Calculated properties

Se2V3 (space group I4/mmm) / rVV10 / cell volume (10 atoms) 170.4 Å³
AlIn4P3Sb2 (space group Imm2) / GGA-PBEsol (remark: doubtful: it relaxed to a cell whose proportions differ from the given one's by over 8%) / cell volume V 554.7 Å³ / number of formula units Z 2
CaIn2Sb (space group P4/mmm) / LAK / volume of the unit cell 115.1 Å³ / number of atoms in the cell 4
ordered RbSn2Cl2.5Br2.5 (space group Cm) / PET-OMat-S (machine-learned potential) / volume of the unit cell 1086 Å³ / number of atoms in the cell 32
AgBaTe3Y (space group Cmcm) / GGA-PBEsol / unit cell volume 742.5 Å³ / number of atoms in the cell 24
tetragonal RhTi / rVV10 / volume of the unit cell 30.48 Å³ / number of atoms in the cell 2
NiZn7 (space group Fm-3m) / BEEF-vdW / conventional cell volume (32 atoms) 458.6 Å³
S4TiW (space group P-6m2) / LDA / unit cell volume (Z = 1) 103.9 Å³
AlB7P8 (space group P-6m2) / PBE+D3(BJ) / unit cell volume 257.1 Å³ / number of formula units Z 1
Mg9Pt2Sr (space group I41/amd) / r²SCAN / volume of the unit cell 1049 Å³ / number of formula units Z 4
In3S2Se2 (space group C2/m) / GGA-PBEsol / volume of the unit cell 326.8 Å³ / number of formula units Z 2
AgFe3Pt4 (space group P4/mmm) / r²SCAN / unit cell volume (Z = 1) 115.8 Å³